DFT results

crystal; symmetry; system; theory; remark; result
(310)-oriented Bi₂GeO₅ surface; #36; O termination above O; r²SCAN; -; "E − E_VBM of occupied surface states 0.42 eV; half the trace of the surface stress tensor (tensile positive) 0.0 N/m"
Rh2O3; Pbcn; (100) surface, ending in O over Rh; r²SCAN; -; "E − E_VBM of occupied surface states 0.17 eV; half the trace of the surface stress tensor (tensile positive) -0.4 N/m"
(100)-oriented t-ZrO₂ surface; -; ZrO₂ termination above ZrO₂; r²SCAN; -; "E − E_VBM of occupied surface states 0.13 eV; energy separation of unfilled surface states below the conduction-band bottom 0.54 eV; half the trace of the surface stress tensor (tensile positive) 2.5 N/m"
(010)-oriented Ho₃GaO₆ surface; #36; 2 O termination above O; r²SCAN; 4f levels left out; "E − E_VBM of occupied surface states 0.67 eV; energy separation of unfilled surface states below the conduction-band bottom 0.61 eV; half the trace of the surface stress tensor (tensile positive) 1.5 N/m"
(101)-oriented CdSbS₂Br surface; #12; S termination above S and Br; r²SCAN; -; "E − E_VBM of occupied surface states 0.12 eV; energy separation of unfilled surface states below the conduction-band bottom 0.51 eV; half the trace of the surface stress tensor (tensile positive) 0.4 N/m"
(011)-oriented La₄Cu₃MoO₁₂ surface; #11; O termination above 2 O and La₂MoO; r²SCAN; -; "E − E_VBM of occupied surface states 0.33 eV; half the trace of the surface stress tensor (tensile positive) 0.7 N/m"
alpha-MgH2; P42/mnm; (100) surface, ending in H over Mg; r²SCAN; -; "E − E_VBM of occupied surface states 0.56 eV; half the trace of the surface stress tensor (tensile positive) 0.6 N/m"
(100)-oriented Ba₃AlO₄F surface; #62; O termination above Ba; r²SCAN; -; "E − E_VBM of occupied surface states 0.45 eV; energy separation of unfilled surface states below the conduction-band bottom 1.44 eV; half the trace of the surface stress tensor (tensile positive) 0.8 N/m"
(010)-oriented SrGa₂O₄ surface; #14; O termination above 2 O; r²SCAN; -; "E − E_VBM of occupied surface states 1.21 eV; half the trace of the surface stress tensor (tensile positive) 0.4 N/m"
Sc2Zr2O7; C2/m; (110) surface, ending in O over O and Sc; r²SCAN; -; "E − E_VBM of occupied surface states 0.72 eV; half the trace of the surface stress tensor (tensile positive) 1.9 N/m"
La3Si6N11; P4bm; (110) surface, ending in half a plane of La over 2 N; r²SCAN; -; "E − E_VBM of occupied surface states 0.41 eV; energy separation of unfilled surface states below the conduction-band bottom 1.53 eV; half the trace of the surface stress tensor (tensile positive) -0.6 N/m"
BaAl2Sb2O7; R32; (01-12) surface, ending in SbO over O; r²SCAN; -; "E − E_VBM of occupied surface states 0.55 eV; energy separation of unfilled surface states below the conduction-band bottom 0.11 eV; half the trace of the surface stress tensor (tensile positive) 1.7 N/m"
(10-1)-oriented Cs₃AlTe₃ surface; #14; Te termination above Cs, Cs, Cs and Al; r²SCAN+rVV10; -; "E − E_VBM of occupied surface states 0.23 eV; half the trace of the surface stress tensor (tensile positive) 0.0 N/m"
(100)-oriented CaYCuTe₃ surface; #11; CuTe termination above Ca; r²SCAN+rVV10; -; "E − E_VBM of occupied surface states 0.42 eV; half the trace of the surface stress tensor (tensile positive) -0.2 N/m"
(210)-oriented RbBF₄ surface; #62; F termination above F and RbBF₂; r²SCAN; -; "E − E_VBM of occupied surface states 0.29 eV; half the trace of the surface stress tensor (tensile positive) 0.2 N/m"
(110)-oriented half-Heusler VRuSb surface; -; VRuSb termination above VRuSb; r²SCAN; -; "E − E_VBM of occupied surface states 0.10 eV; energy separation of unfilled surface states below the conduction-band bottom 0.16 eV; half the trace of the surface stress tensor (tensile positive) 2.2 N/m"
(100)-oriented Na₂ZnB₆O₁₁ surface; #15; a half-occupied layer of ZnO termination above O; r²SCAN; -; "E − E_VBM of occupied surface states 0.50 eV; energy separation of unfilled surface states below the conduction-band bottom 0.20 eV; half the trace of the surface stress tensor (tensile positive) 0.7 N/m"
(10-11)-oriented Ba₂LaSbO₆ surface; #148; a half-occupied layer of La termination above O; r²SCAN; -; "E − E_VBM of occupied surface states 0.15 eV; energy separation of unfilled surface states below the conduction-band bottom 2.54 eV; half the trace of the surface stress tensor (tensile positive) 0.9 N/m"
(40-1)-oriented MgGa₄O₇ surface; #15; MgGa₄O₇ termination above MgGa₄O₇; r²SCAN; -; "E − E_VBM of occupied surface states 1.28 eV; half the trace of the surface stress tensor (tensile positive) -0.2 N/m"
(102)-oriented ordered Ba₀.₅Ca₀.₅O surface; #62; Ba termination above O, Ba and O; r²SCAN; -; "E − E_VBM of occupied surface states 0.15 eV; energy separation of unfilled surface states below the conduction-band bottom 0.64 eV; half the trace of the surface stress tensor (tensile positive) 1.0 N/m"
(10-14)-oriented MgHfO₃ surface; #148; a half-occupied layer of O termination above 2 O and MgHf; r²SCAN; -; "E − E_VBM of occupied surface states 0.71 eV; energy separation of unfilled surface states below the conduction-band bottom 0.23 eV; half the trace of the surface stress tensor (tensile positive) 1.4 N/m"
(110)-oriented Al₂GeO₄F₂ surface; #62; a half-occupied layer of O termination above Al, O, O, GeF₂, AlO, AlO, GeF₂, O, O, Al and 2 O; r²SCAN; -; "E − E_VBM of occupied surface states 0.68 eV; half the trace of the surface stress tensor (tensile positive) 1.3 N/m"
(100)-oriented spinel CdRh₂O₄ surface; -; a half-occupied layer of Cd termination above 2 O; r²SCAN; -; "E − E_VBM of occupied surface states 0.43 eV; energy separation of unfilled surface states below the conduction-band bottom 0.36 eV; half the trace of the surface stress tensor (tensile positive) -0.5 N/m"
Na2Mn(NH2)4; P21/c; (100) surface, ending in 2 H over half a plane of H, half a plane of N, N, half a plane of H and NaMn; r²SCAN; -; "E − E_VBM of occupied surface states 0.44 eV; half the trace of the surface stress tensor (tensile positive) 0.1 N/m"
PrB3O6; C2/c; (010) surface, ending in 2 B over 2 O; r²SCAN; 4f levels left out; "E − E_VBM of occupied surface states 0.10 eV; half the trace of the surface stress tensor (tensile positive) 0.5 N/m"
(11-20)-oriented KZnBe₃F₉ surface; #188; a half-occupied layer of Be₂F₄ termination above F; r²SCAN; -; "E − E_VBM of occupied surface states 1.17 eV; energy separation of unfilled surface states below the conduction-band bottom 0.62 eV; half the trace of the surface stress tensor (tensile positive) 0.7 N/m"
(0001)-oriented SrBi₂O₆ surface; #162; a half-occupied layer of Sr termination above 3 O; r²SCAN; -; "E − E_VBM of occupied surface states 0.13 eV; half the trace of the surface stress tensor (tensile positive) -1.1 N/m"
(101)-oriented AsO₂ surface; #62; As termination above 2 O; r²SCAN+rVV10; -; "E − E_VBM of occupied surface states 0.91 eV; energy separation of unfilled surface states below the conduction-band bottom 0.73 eV; half the trace of the surface stress tensor (tensile positive) -0.8 N/m"
(10-10)-oriented Ba₃CaRu₂O₉ surface; #194; a half-occupied layer of Ba₂Ca₂ termination above O; r²SCAN; -; "E − E_VBM of occupied surface states 0.22 eV; energy separation of unfilled surface states below the conduction-band bottom 0.17 eV; half the trace of the surface stress tensor (tensile positive) 0.9 N/m"
pekovite (SrSi₂B₂O₈); -; (001) face, 2 Si termination above 3 O; r²SCAN; -; "E − E_VBM of occupied surface states 0.71 eV; half the trace of the surface stress tensor (tensile positive) 1.0 N/m"
(010)-oriented Ba₇B₄S₁₃ surface; #15; S termination above 2 S; r²SCAN+rVV10; -; "E − E_VBM of occupied surface states 0.37 eV; half the trace of the surface stress tensor (tensile positive) 0.5 N/m"
(010)-oriented thortveitite-type Er₂Si₂O₇ surface; -; Er termination above 2 O; r²SCAN; 4f levels left out; "E − E_VBM of occupied surface states 0.35 eV; energy separation of unfilled surface states below the conduction-band bottom 0.73 eV; half the trace of the surface stress tensor (tensile positive) 0.6 N/m"